DFT results

| crystal | symmetry | theory | maximum spin-wave velocity [km/s] | lowest magnon propagation speed [km/s] |
|---|---|---|---|---|
| Li4Cu3CrO8 | R-3m | r2SCAN | 15 | 8.6 |